formula & space group & functional & result \\
\hline
rhombohedral intermetallic AgCu2Al & No. 166 & PBE & unit cell volume (hexagonal axes, Z = 6) 338.8 Å³ \\
trigonal lithium zirconium nitride & No. 164 & LDA & unit cell volume 48.66 Å³; number of atoms in the cell 5 \\
double perovskite Ba2LuNbO6 & - & r2SCAN & unit cell volume (40 atoms) 589.6 Å³; volume per atom 14.74 Å³ \\
rhombohedral Y3ScO6 (yttrium scandium oxide) & No. 146 & r2SCAN+D3(BJ)-ATM & unit cell volume (hexagonal axes) 409.6 Å³; number of atoms in the cell 30 \\